1. VAl4 in C2/m, monoclinic: r2SCAN meta-GGA share of the equilibrium shape on its main form of face 46 %, flatness of the equilibrium shape 1.54